Computed values

Crystal	Space group	Theory	Remark	Net magnetic moment [μB/formula unit]
MgAu₂Ga	P6₃/mmc	DFT-r2SCAN	-	0.00
Fe₆Ga₂C	P4/mmm	WC	-	10.22
MgFe₃O₄	Pm3̄m	DFT-r2SCAN	another spin order may be lower	12.0
Gd₁₂Nb₃AsO₂₈	C2/m	DFT-r2SCAN	the magnetic order is undecided	0.00
MgCoCu	P4̄m2	DFT-r2SCAN	-	1.6
La₃Cr₂N₆	I4/mmm	DFT-r2SCAN	-	0.00
Co₃Pt	P2/c	DFT-r2SCAN	-	5.97
scandium(III) selenide (Sc₂Se₃)	P3̄1m	r2SCAN+rVV10	-	0.00